Calculated properties

compound & case & method & remark & formation energy with Fermi level at valence band top (charge +1) [eV] & formation energy with Fermi level at valence band top (charge 0) [eV] & formation energy with Fermi level at valence band top (charge -1) [eV] \\
\hline
2H-MoS2 & Er-for-Mo substitution, in the growth that favours it most & r²SCAN+rVV10 with HSE06 band edges & further charges may be stable & 4.40 & 3.74 & 3.89 \\